Calculated properties

tetragonal BaRuIrB2 (space group I-4m2, #119) by r2SCAN => average volume per atom 18 A^3/atom
monoclinic Ag6CuF8 (space group C2/m, #12) by HSE06 => computed VBM–CBM gap 2.0 eV
tetragonal Sc4PdIn3 (space group P4/mmm, #123), (1 1 0) slab, d_slab = 4.6 Å by HSE06 (remark: doubtful: it includes the strain energy of another functional's geometry) => surface energy γ 1.1 J/m^2
monoclinic SnGe(PO4)2 (space group C2/m, #12) by r2SCAN => shear modulus 53.9 GPa, Young modulus 134 GPa, Poisson's ratio 0.24, ρ_calc 4.31 g/cm^3, bulk modulus (K) 73.8 GPa, AU 1.1
hexagonal Zr2Ti3Ir (space group P63/mmc, #194) by r2SCAN => volume-normalized absorption cross section of a small nanosphere in water (400–700 nm) 15 μm²/μm³, volume-normalized absorption cross section of a small nanosphere in water (700–1350 nm) 3.6 μm²/μm³
triclinic SrAg2GeSeS3 (space group P1, #1) by r²SCAN + spin-orbit coupling (remark: The undoped crystal's own electrons and holes change the coefficient by 10 μV/K or more up to 10¹⁸ per cm³ at 900 K, and the second set's often at heavier doping and lower temperature too. Those values hang on the gap, and on giving electrons and holes the same relaxation time. r2SCAN usually makes a gap too narrow. HSE06 gives these bands a gap of 1.25 eV) => ratio of electrical conductivity to relaxation time along the highest-conductivity axis at 600 K without doping 0.0035 ×10¹⁸ per Ω m s, ratio of electrical conductivity to relaxation time along the highest-conductivity axis at 900 K without doping 0.067 ×10¹⁸ per Ω m s, undoped electrical conductivity normalised by relaxation time τ (second principal axis, 600 K) 0.0027 ×10¹⁸ per Ω m s, undoped electrical conductivity normalised by relaxation time τ (second principal axis, 900 K) 0.052 ×10¹⁸ per Ω m s, intrinsic conductivity per relaxation time σ/τ at 600 K along the least conductive axis 0.0016 ×10¹⁸ per Ω m s, intrinsic conductivity per relaxation time σ/τ at 900 K along the least conductive axis 0.031 ×10¹⁸ per Ω m s
orthorhombic NaPtAuO4 (space group Imma, #74) by r2SCAN => N(EF) with SOC 0.56 per eV per atom
monoclinic Zr(AsO4)F (space group C2/m, #12), (0 0 1) slab, terminated by O over As by r2SCAN => computed Eg,surf 4.02 eV
cubic Fr2RbAsI6 (space group Fm-3m, #225) by r²SCAN+rVV10 => Fr-site Vzz 0.00 ×10²¹ V/m², Rb-site Vzz 0.00 ×10²¹ V/m², As-site Vzz 0.00 ×10²¹ V/m², I-site Vzz 44.8 ×10²¹ V/m², I quadrupolar asymmetry parameter ηQ 0.00, I quadrupolar coupling constant CQ (absolute value) 746 MHz
hexagonal calcium hexaluminate (space group P63mc, #186) by r2SCAN => Frohlich constant for electrons 2.55, electron polaron stabilization energy 189 meV, electron-polaron mass m_pol 0.74 m0, Fröhlich electron-phonon coupling parameter for holes 5.64, mean energy of the longitudinal polar phonons 72 meV
tetragonal Zn2SnSe4 (space group I-4, #82) by HSE06 => computed VBM–CBM gap 1.8 eV
Pnma Bi2S3(100) on P4/nmm LaOF(100) by r²SCAN+rVV10 => work of separation 0.58 J/m^2, shortest interatomic distance across the interface 2.31 Å, interface dipole 1.33 eV
monoclinic PuVF6 (space group C2/m, #12) by r²SCAN+U => distance to the convex hull 94 meV per atom, ρ_calc 4.79 g/cm^3
tetragonal Ru2NiAl3 (space group P4/mmm, #123) by PBEsol (remark: without LO-TO splitting) => highest-frequency Γ mode without LO–TO splitting 358 cm⁻¹
monoclinic CrPt2Ni2 (space group C2/m, #12) by SevenNet-0 (machine-learned potential) (remark: not the ground state) => lowest zone-centre optic mode frequency (negative when imaginary) 100.2 cm⁻¹
MgZn3O4 (space group Pmmm) by PBEsol => lowest zone-centre optic mode frequency (negative when imaginary) 130.9 cm⁻¹, lattice thermal conductivity (κxx + κyy + κzz)/3 at 300 K 10.18 W/m-K, mean phonon thermal conductivity κph at 300 K, excluding phonon-isotope scattering 10.29 W/m-K
AgAl0.1In0.9O2 (space group R-3m, #166), random solid solution by HSE06 => computed VBM–CBM gap 1.7 eV
hexagonal Ba3Sr3In2Ga (space group P-62m, #189) by r2SCAN => average volume per atom 42 A^3/atom
NaICl6 (space group R-3) by PET-MAD-S 1.6+D3(BJ) (machine-learned potential) => ΔEf -0.8 eV per atom
rhombohedral Sr2PtNiO6 (space group R-3, #148) by SevenNet-l3i5 (machine-learned potential) => average volume per atom 13 A^3/atom
a-O0.6La0.4, arsenic-on-lanthanum substitution, average over sites by HSE06 (remark: this method missed its lab check; a learned potential made the glass) => vertical charge transition level above the VBM, charge +1 to +2 0.70 eV, +1 → +2 charge transition level below the conduction band bottom, atoms fixed in the relaxed structure of charge state +1 4.04 eV, vertical charge transition level above the VBM, charge +1 to 0 3.55 eV, +1 → 0 charge transition level below the conduction band bottom, atoms fixed in the relaxed structure of charge state +1 1.19 eV, vertical charge transition level above the VBM, charge -1 to 0 1.38 eV, -1 → 0 charge transition level below the conduction band bottom, atoms fixed in the relaxed structure of charge state -1 3.36 eV
tetragonal BaFeZnGa2 (space group P4/mmm, #123) by r2SCAN => intraband plasma frequency 1.57 eV, square root of the mean-square Fermi velocity 4.06 ×10⁵ m/s, resistivity–mean free path product (ρλ) 86.1 ×10⁻¹⁶ Ω m², smallest principal plasma frequency 1.34 eV, maximum Drude plasma frequency 1.68 eV, product of resistivity and electron mean free path along the most favourable axis 76.8 ×10⁻¹⁶ Ω m²
Al6Te2Se3S (space group P3m1), +2% biaxial strain in the (0001) plane by PET-OMAD-S+D3(BJ) (machine-learned potential) => average volume per atom 25 A^3/atom
monoclinic barium magnesium diphosphate (space group P21/c, #14), holes by r²SCAN + spin-orbit coupling (remark: The holes are so heavy that they may hop rather than move in bands, which the calculation assumes) => Seebeck coefficient at 900 K and a carrier concentration of 1e+18 cm⁻³ 844 μV/K, Seebeck coefficient at 900 K and a carrier concentration of 1e+19 cm⁻³ 645 μV/K, Seebeck coefficient at 900 K and a carrier concentration of 1e+20 cm⁻³ 447 μV/K, Seebeck coefficient at 900 K and a carrier concentration of 1e+21 cm⁻³ 249 μV/K
rhombohedral MgCdZn3Se5 (space group R3m, #160) by PET-MAD-S 1.6 (machine-learned potential) (remark: without LO-TO splitting) => highest-frequency Γ mode without LO–TO splitting 326 cm⁻¹
monoclinic MnAlW2O8 (space group Pc, #7) by r²SCAN+U => ΔE to next VB (same spin) 0.00 eV
monoclinic C5FeO5 (space group C2/c, #15), at a pressure of 1 GPa by HSE06+D3 => largest Fe–ligand distance in the first coordination shell 1.795 Å, volumetric change -8.133 %
HfZrO4 (space group I41md) by r2SCAN (remark: signs depend on the cell's orientation) => electro-optic tensor element r51 -0.07 pm/V, electro-optic tensor element r33 -0.02 pm/V, electro-optic tensor element r13 0.00 pm/V
ZrMoFe4 (space group F-43m) by r2SCAN => number of electrons in occupied 4d states per Zr atom 3.2, EF-referenced center of mass of the occupied Zr 4d partial DOS -2.14 eV, number of electrons in occupied 4d states per Mo atom 5.4, EF-referenced center of mass of the occupied Mo 4d partial DOS -1.77 eV, number of electrons in occupied 3d states per Fe atom 6.7, EF-referenced center of mass of the occupied Fe 3d partial DOS -2.49 eV
In3N2P (space group P3m1) by SevenNet-0 (machine-learned potential) => lowest zone-centre optic mode frequency (negative when imaginary) 17.42 cm⁻¹
tetragonal Pd2Ag11Zn7 (space group P4/mmm, #123) by PBEsol => average volume per atom 15 A^3/atom
monoclinic ZnAl2VO6 (space group C2/c, #15) by r²SCAN+U => Curie temp. 9.2 K, molecular-field ordering temperature 17 K, Curie–Weiss temperature 17 K, energy width of the spin-wave spectrum 17 meV, quadratic spin-wave dispersion coefficient 21 meV Å², exchange stiffness A 0.08 pJ/m